Simulation summary

Al7BN8 [Cm]
functional: DFT-r2SCAN
⟨ε<sub>static</sub>⟩: 9.2
mean energy ⟨ħω⟩ of the polar phonon modes: 109 meV
⟨ħω_ph⟩: 68 meV